## BAsSe4 (space group I-4)
r²SCAN+rVV10 results
ΔE_f: -0.07 eV per atom

## Y4Ru2Rh (space group R-3m)
DFT-r2SCAN results
unscreened Drude plasma energy: 3.81 eV
minimum principal-axis bare plasma energy ħω_p,min: 3.74 eV
lowest volume plasmon energy E_p: 11.22 eV
Q_LSP (−ε′/ε″) at 633 nm: 0.28
absorptance averaged over the solar spectrum in the opaque limit: 42 %
visible transmittance T_vis at a film thickness of 10 nm: 32 %

## ZnNbF6 (space group P312), at 5 GPa
DFT (LDA) results
average DOS within approximately ±0.2 eV of the Fermi level: 1.294 states/eV per atom

## ZnCN2 (space group R-3m)
BEEF-vdW results
remark: doubtful
hole effective mass (harmonic mean over directions): 0.923 mₑ